compound, space group, system, theory, remark, result
AlTaO4, I4_1md, "V_O, 8b site (0, 0.2, 0.25)", r2SCAN with HSE06 band edges, further charges may be stable, emission width at 300 K (hole capture at charge +1) 0.72 eV
Ca4Ta6O19, I23, -, r²SCAN, -, "electrons per atom (filled shells, Ta 5d) 2.3; band centre from the valence band top (filled shells, Ta 5d) -3.90 eV; electrons per atom (filled shells, O 2p) 5.0; band centre from the valence band top (filled shells, O 2p) -2.18 eV"
Ti2NbC, C2/m, -, r²SCAN, -, density 5.83 g/cm³; energy above competing phases 80 meV/atom; cohesive energy 6.34 eV/atom; states at Fermi level 0.82 per eV per atom
Co3Zn10, Fmm2, -, r²SCAN, -, resistivity times mean free path along worst axis 25.7 ×10⁻¹⁶ Ω m²; spin polarisation of current 88 %
MgHgSe2, Pna2_1, -, HSE, -, electronic permittivity 6.01; refractive index 2.45; birefringence 0.028; reflectance below the gap 0.177; electronic polarisability 16.4 Å³ per formula unit
La5Ir2Pt2, Cmce, -, r²SCAN, -, mean Bader basin volume (La) 22.1 Å³; mean Bader basin volume (Ir) 28.7 Å³; mean Bader basin volume (Pt) 33.0 Å³
(011)-oriented ZnAu2F8 surface, P2_1/c, "terminated by F over F, Au, F and F, from the bulk band edges", HSE, -, surface electron affinity 6.78 eV
(100)-oriented BaMoO4 surface, I4_1/amd, terminated by O over BaMoO2, r²SCAN, -, outer atoms move out from slab middle (O) -0.08 Å
HgIn2GeAs4, I-42m, -, r2SCAN+rVV10, "without scattering by electrons; metallic, and in good metals electrons carry most of the heat; the lattice part leaves out scattering by electrons, so may be too high", lattice thermal conductivity along a at 300 K by the Boltzmann equation in r2SCAN 3.58 W/(m K); lattice thermal conductivity along b at 300 K by the Boltzmann equation in r2SCAN 3.58 W/(m K); lattice thermal conductivity along c at 300 K by the Boltzmann equation in r2SCAN 3.40 W/(m K); mean lattice thermal conductivity with one isotope of each element at 300 K by the Boltzmann equation in r2SCAN 3.53 W/(m K); lattice thermal conductivity in its best direction at 300 K by the Boltzmann equation in r2SCAN 3.58 W/(m K)
MnTiGeO6, P4_2nm, -, r2SCAN+U, -, shear modulus 131 GPa; Young's modulus 332 GPa; Poisson ratio 0.27; density 5.16 g/cm³; hydrostatic bulk modulus 238 GPa; universal anisotropy index 1.4
YZrO3, C2, at T = 300 K, r²SCAN, -, cubic forces at classical thermal displacements percent of harmonic 15; four phonon percent of heat carrying phonons scattering 13; tunnelling percent of conductivity 29
RbAuUSeS2, Cmcm, -, r2SCAN+rVV10, -, net moment 0.00 μB/atom